Computed values

| Crystal | Symmetry | Method | Result |
|---|---|---|---|
| Np2Ir3Ge | P63/mmc | r²SCAN | conventional cell volume (Z = 2) 215.0 Å³ |
| Cu6CoF12 | P-1 | r2SCAN+U | volume of the conventional unit cell 221.2 Å³; number of formula units Z 1; volume per atom 11.64 Å³ |
| SnZnSe2 | R3m | LDA | unit cell volume (hexagonal axes, 12 atoms) 304.0 Å³ |
| Zr2TaNbNi4Ge8 | I4mm | PET-OMat-S (machine-learned potential) | unit cell volume 501.1 Å³; number of atoms in the cell 32 |
| YCu2 | Imma | r²SCAN | unit-cell volume 211.8 Å³; number of formula units Z 4 |
| NiPd3Si4 | P21/m | r²SCAN | volume of the unit cell (Z = 2) 225.4 Å³; volume per atom 14.09 Å³ |
| Ca4MgCo3S8 | Fmm2 | r²SCAN | volume of the conventional unit cell 1272 Å³; number of formula units Z 4 |
| In4Al2N3As3 | Cm | GGA-PBE | unit cell volume (24 atoms) 481.2 Å³ |
| BaGa2GeTe5 | I-4 | r²SCAN | cell volume V 2808 Å³; number of atoms in the cell 72 |
| RbBi2 | Fd-3m | r2SCAN+rVV10 | volume of the conventional unit cell (Z = 8) 872.2 Å³ |
| TiRhGe | F-43m | r²SCAN | unit cell volume (12 atoms) 204.2 Å³ |
| AgCNSe | Pnnm | PET-OMat-S (machine-learned potential) | volume of the unit cell (Z = 4) 389.4 Å³ |
| Ca2Mg10AlIn2Ga | C2 | HISS | unit cell volume 759.8 Å³; number of formula units Z 2; volume per atom 23.74 Å³ |
| Cd2TiO4 | C2/m | MACE-MPA-0+D3(BJ) (machine-learned potential) | unit cell volume 170.0 Å³; number of atoms in the cell 14 |
| Zr2CuP | Amm2 | AM05 | unit-cell volume 132.9 Å³; number of formula units Z 2 |
| lithium manganese phosphate | P21/c | r2SCAN+U | cell volume (28 atoms) 351.4 Å³ |
| Ta3NbC4 | Pm-3m | r²SCAN | volume of the conventional unit cell 89.17 Å³; number of formula units Z 1 |
| Mn2Co3NiSi2 | P4/nmm | r²SCAN | volume of the conventional unit cell (Z = 2) 176.8 Å³ |
| SmPd3Tl5 | Amm2 | r²SCAN | unit cell volume 414.4 Å³; number of atoms in the cell 18; volume per atom 23.02 Å³ |
| GaAs2O6 | P63 | r²SCAN | unit cell volume 461.2 Å³; number of atoms in the cell 36 |
| In4Al2N5P | P3m1 | GGA-PBEsol | unit-cell volume 183.2 Å³; number of atoms in the cell 12 |
| Y4N3 | I4/mmm | GGA-PBEsol | cell volume (14 atoms) 231.1 Å³ |
| SnC5Si2 | I-4 | r²SCAN | volume of the conventional unit cell 164.2 Å³; number of atoms in the cell 16 |
| YAu | Cmcm | GGA-PBEsol | volume of the unit cell 184.4 Å³; number of atoms in the cell 8 |
| Sm-type thulium | - | r²SCAN | unit cell volume (hexagonal axes, 9 atoms) 273.0 Å³ |
| Fe3Sn | P63/mmc | GGA-PBEsol | unit cell volume 105.5 Å³; number of atoms in the cell 8 |
| Mo4C3Si | Pmm2 | TPSS | conventional cell volume 92.61 Å³; number of atoms in the cell 8 |
| AgSi2BP4 | I-42m | r²SCAN | unit cell volume 271.8 Å³; number of formula units Z 2 |
| Sn4SiGe3 | Pmm2 | GGA-PBEsol | unit cell volume 224.3 Å³; number of atoms in the cell 8 |
| Na2SrZn2O4 | C2/m | r²SCAN | cell volume V (Z = 2) 260.8 Å³ |
| LiAg3 | Pm-3m | MACE-MPA-0 (machine-learned potential) | unit-cell volume (4 atoms) 69.25 Å³ |
| VBeAl2 | P4/nmm | GGA-PBE | unit cell volume (8 atoms) 105.4 Å³ |